Sc4Pd4Pt5 [I4/m]; DFT-r2SCAN; intraband plasma frequency: 3.28 eV; root mean square (RMS) electron velocity on the Fermi surface: 4.32 ×10⁵ m/s; product of electrical resistivity ρ and carrier mean free path λ: 21.4 ×10⁻¹⁶ Ω m²; minimum plasma energy ħω_p: 3.27 eV; Drude plasma energy (maximum over directions): 3.29 eV; figure of merit ρλ along the optimal transport axis: 20.6 ×10⁻¹⁶ Ω m²
V2Mn [Cmcm]; DFT-r2SCAN; cell volume per atom: 12.6 A^3/atom
Y6NiBi2 [P-62m]; r2SCAN+rVV10; density of states at the Fermi level: 0.55 per eV per atom
Zr2Ir3Si5 [Ibam]; DFT-r2SCAN; mean atoms-in-molecules (AIM) basin volume for Zr: 14.2 Å^3; mean atoms-in-molecules (AIM) basin volume for Ir: 24.2 Å^3; mean atoms-in-molecules (AIM) basin volume for Si: 11.2 Å^3
NiCu4Al2 [Cm], (010) face, 3.6 Å film; DFT-PBEsol (remark: doubtful); N(E) within ~0.2 eV of EF: 0.543 states/eV per atom
La4IrAsSe2 [P2/m]; r2SCAN+rVV10; N(EF) including spin-orbit coupling: 0.68 per eV per atom
InBiV2O8 [I-4]; DFT-r2SCAN; electron effective mass m*: 1.38 m_e
MgPd5Sn [P4/mmm]; BLYP; cell volume per atom: 18.4 A^3/atom
ordered Rb0.5Cs0.25K0.25AgS [C2/m]; PET-OMat-S (machine-learned potential); lowest zone-center optical phonon frequency (negative if imaginary): 41.12 1/cm
C16H12BrN [C2]; r2SCAN + SOC; bandgap (r2SCAN, SOC included): 3.98 eV
CdGeAsP [Cc], Ni-for-Ge substitution; r2SCAN with HSE06 band edges; ε(0/−1) − Ev: 0.09 eV; Ec − ε(0/−1): 0.94 eV; ε(−1/−2) − Ev: 0.79 eV; Ec − ε(−1/−2): 0.24 eV
ordered Sr0.75Ca0.25Sn4 [Imm2]; DFT-r2SCAN; minimum Sn–Sn interatomic distance: 2.89 angstrom; nearest-neighbour bond length d(Ca–Sn): 3.38 angstrom; nearest-neighbour bond length d(Sr–Sn): 3.46 angstrom
CaGe2O5 [P-1]; DFT-r2SCAN; shear modulus of elasticity: 65 GPa; Young's modulus of elasticity: 167 GPa
Zr5FeSb3 [P6_3/mcm]; DFT-r2SCAN; cell volume per atom: 20.9 A^3/atom
2H-WSe2, interstitial Ni atom; r2SCAN+rVV10 with HSE06 band edges (remark: further charges may be stable); ε(+1/0) − Ev: 0.16 eV; Ec − ε(+1/0): 1.34 eV
La2YRhO6 [P2_1/c]; DFT-r2SCAN; bulk/shear modulus ratio: 2.72; longitudinal sound velocity vL: 6.08 km/s; transverse wave speed cT: 3.02 km/s; mean sound velocity vm: 3.39 km/s; TD: 421 K; lower limit of lattice thermal conductivity: 1.2 W/m-K